{"formula": "WTbC₂", "sg": "Pnma, no. 62", "case": "(001) facet, C-terminated, with W beneath", "xc": "r2SCAN", "directionally averaged tensile surface stress [N/m]": -2.3}
{"formula": "ThGeSe", "sg": "I4/mmm, no. 139", "case": "(101) facet, terminated by half a plane of Ge, with Se beneath", "xc": "r2SCAN", "directionally averaged tensile surface stress [N/m]": 1.5}